DFT results

CdGa4Sb4Se (R3m) was studied in phonons at Γ and the response to a field (r2SCAN+rVV10), where its static permittivity, as AMSET was given it equals 15.1 and its polar phonon's effective energy equals 24 meV. Sc5Pt2Au3Sn3Sb2 (Imm2) (temperature: 300, bands: hse06, carriers: holes, doping: 19) was studied in phonons at Γ and the response to a field (r2SCAN), where its static permittivity, as AMSET was given it equals 19.8 and its polar phonon's effective energy equals 23 meV.